DFT results

| Compound | Space group | Theory | Tc within anisotropic Migdal-Eliashberg theory at the r2SCAN level [K] |
|---|---|---|---|
| RaAu | Pnma | anisotropic Eliashberg theory in r2SCAN | 0.0 |